Computed values

Q: What does r²SCAN+rVV10 give for SnCaBaSb2 (Cmc21, no. 36)?
A: The isochoric heat capacity (50 K) is 70.0 J/(mol K), the isochoric heat capacity (100 K) is 104.0 J/(mol K), the isochoric heat capacity (200 K) is 119.0 J/(mol K), the isochoric heat capacity (298 K) is 122.0 J/(mol K), the isochoric heat capacity (600 K) is 124.0 J/(mol K) and the isochoric heat capacity (1000 K) is 124.5 J/(mol K).

Q: What does r2SCAN give for Ga2Pd5Yb (I4/mmm, no. 139)?
A: The energy above hull is 20 meV/atom, the cohesive energy is 4.26 eV/atom, the states at Fermi level is 0.86 per eV per atom, the unenhanced Sommerfeld coefficient is 16.24 mJ/(mol K²), the density is 11.12 g/cm³ and the formation energy with spin-orbit coupling is -0.741 eV/atom.

Task: estimate the r²SCAN+rVV10 result for Al0.85Sc0.15O0.6N0.6 glass (remark: a learned potential made the glass).
Answer: vibrational entropy at 300 K 1.58 k_B per atom and zero-point energy 89.8 meV/atom

Task: estimate the r2SCAN result for SnFeHf (P-62m, no. 189).
Answer: energy above hull 80 meV/atom, cohesive energy 4.95 eV/atom, states at Fermi level 0.36 per eV per atom, unenhanced Sommerfeld coefficient 2.52 mJ/(mol K²), density 11.04 g/cm³ and formation energy with spin-orbit coupling -0.186 eV/atom

Task: estimate the r²SCAN+rVV10 result for amorphous Hf70Ba18Ti12 oxide (remark: a learned potential made the glass).
Answer: vibrational entropy at 300 K 2.63 k_B per atom and zero-point energy 64.6 meV/atom

Task: estimate the PBEsol+DMFT result for RhSr2CaO5 (Immm, no. 71).
Answer: electronic heat capacity coefficient γ 6.462 mJ/(mol K²)

Task: estimate the r2SCAN result for Hf5Zr2Co2Pd (P4/mbm).
Answer: energy above hull 38 meV/atom, cohesive energy 5.96 eV/atom, states at Fermi level 0.97 per eV per atom, unenhanced Sommerfeld coefficient 23.0 mJ/(mol K²), density 11.22 g/cm³ and formation energy with spin-orbit coupling -0.298 eV/atom

Task: estimate the r2SCAN result for Co12Zr2P7 (P-6, no. 174).
Answer: energy above hull 0.0 meV/atom, cohesive energy 5.10 eV/atom, states at Fermi level 0.34 per eV per atom, unenhanced Sommerfeld coefficient 16.6 mJ/(mol K²) and density 7.66 g/cm³

Task: estimate the r2SCAN result for Pr3Ag4Sn4 (Immm) (remark: 4f levels left out).
Answer: energy above hull 0.0 meV/atom, states at Fermi level 0.20 per eV per atom, unenhanced Sommerfeld coefficient 5.3 mJ/(mol K²), density 8.14 g/cm³ and formation energy with spin-orbit coupling -0.613 eV/atom

Q: What does PET-OMAD-S (machine-learned potential) give for Al2SbBi (I-42d, no. 122)?
A: The lowest optical phonon at the zone centre (negative if imaginary) is 48.94 cm⁻¹, the mean linear thermal expansion coefficient at 300 K is 5.190 10⁻⁶/K, the mean Grüneisen parameter at 300 K is 0.573, the heat capacity at constant pressure at 300 K is 92.36 J/(mol K) and the entropy at 298.15 K is 144.64 J/(mol K).

Task: estimate the r2SCAN result for Y2CoRh (Amm2).
Answer: energy above hull 108 meV/atom, cohesive energy 5.03 eV/atom, states at Fermi level 0.35 per eV per atom, unenhanced Sommerfeld coefficient 3.32 mJ/(mol K²) and density 6.64 g/cm³

Task: estimate the r2SCAN result for Nb7Au (P4/mmm).
Answer: energy above hull 0.0 meV/atom, cohesive energy 6.14 eV/atom, states at Fermi level 0.84 per eV per atom, unenhanced Sommerfeld coefficient 15.92 mJ/(mol K²), density 9.82 g/cm³ and formation energy with spin-orbit coupling -0.092 eV/atom

Q: What does r2SCAN give for Hf2TiB2 (Immm)?
A: The energy above hull is 74 meV/atom, the cohesive energy is 6.56 eV/atom, the states at Fermi level is 0.34 per eV per atom, the unenhanced Sommerfeld coefficient is 4.00 mJ/(mol K²), the density is 10.24 g/cm³ and the formation energy with spin-orbit coupling is -0.606 eV/atom.

Task: estimate the r2SCAN result for LaHf2Ni9 (R-3m).
Answer: energy above hull 54 meV/atom, cohesive energy 5.25 eV/atom, states at Fermi level 0.75 per eV per atom, unenhanced Sommerfeld coefficient 21.1 mJ/(mol K²), density 10.44 g/cm³ and formation energy with spin-orbit coupling -0.370 eV/atom

Q: What does PBEsol+DMFT give for a nanosheet of V2TiHfSe8 (C2/m, no. 12) (2 monolayers)?
A: The electronic heat capacity coefficient γ is 52.70 mJ/(mol K²).

Q: What does r2SCAN give for Ga12Zn2Ag5 (C2/m, no. 12)?
A: The energy above hull is 133 meV/atom, the cohesive energy is 2.59 eV/atom, the states at Fermi level is 0.28 per eV per atom, the unenhanced Sommerfeld coefficient is 12.3 mJ/(mol K²) and the density is 7.10 g/cm³.

Experimentally, MoCaO3 (Pnma) has a standard entropy of 24.7 cal/(mol K) (298 K).
Q: What does r²SCAN+U give for MoCaO3 (P21/c, no. 14)?
A: The vibrational entropy (50 K) is 3.5 J/(mol K), the vibrational entropy (100 K) is 19.5 J/(mol K), the vibrational entropy (200 K) is 60.5 J/(mol K), the vibrational entropy (298 K) is 96.0 J/(mol K), the vibrational entropy (600 K) is 172.0 J/(mol K) and the vibrational entropy (1000 K) is 233.5 J/(mol K).

Measurements on SnNiCe (Pnma) find a Sommerfeld coefficient of 57 mJ/(mol K²) (single crystal, zero field, C/T extrapolated linearly to 0 K from 0.3-0.8 K, pseudogap state, specific heat).
Task: estimate the r2SCAN result for SnNiCe (Pnma, no. 62).
Answer: energy above hull 27 meV/atom, cohesive energy 4.59 eV/atom, states at Fermi level 1.05 per eV per atom, unenhanced Sommerfeld coefficient 7.44 mJ/(mol K²), density 8.13 g/cm³ and formation energy with spin-orbit coupling -0.627 eV/atom

Task: estimate the r2SCAN result for NiSc2Si2 (P4/mbm, no. 127).
Answer: energy above hull 82 meV/atom, cohesive energy 5.22 eV/atom, states at Fermi level 0.41 per eV per atom, unenhanced Sommerfeld coefficient 4.90 mJ/(mol K²) and density 4.28 g/cm³

Task: estimate the r2SCAN result for ZnAg2SiO4 (Pc, no. 7).
Answer: isochoric heat capacity (50 K) 50.4 J/(mol K), isochoric heat capacity (100 K) 85.6 J/(mol K), isochoric heat capacity (200 K) 128.8 J/(mol K), isochoric heat capacity (298 K) 152.8 J/(mol K), isochoric heat capacity (600 K) 183.2 J/(mol K) and isochoric heat capacity (1000 K) 192.8 J/(mol K)

Q: What does r²SCAN+rVV10 give for PbVO3Cl (Pnma)?
A: The vibrational entropy (50 K) is 23.4 J/(mol K), the vibrational entropy (100 K) is 57.6 J/(mol K), the vibrational entropy (200 K) is 116.4 J/(mol K), the vibrational entropy (298 K) is 160.2 J/(mol K), the vibrational entropy (600 K) is 251.4 J/(mol K) and the vibrational entropy (1000 K) is 324.6 J/(mol K).

Task: estimate the PBEsol+DMFT result for Ni2PdCo (P3m1, no. 156).
Answer: electronic heat capacity coefficient γ 95.88 mJ/(mol K²)

Task: estimate the r2SCAN result for CuRh2Nb (P4/mmm, no. 123).
Answer: energy above hull 0.0 meV/atom, cohesive energy 5.72 eV/atom, states at Fermi level 0.22 per eV per atom, unenhanced Sommerfeld coefficient 2.04 mJ/(mol K²) and density 10.72 g/cm³

Task: estimate the PBEsol+DMFT result for Ba2Ru3O10 (C2/m).
Answer: electronic heat capacity coefficient γ 37.30 mJ/(mol K²)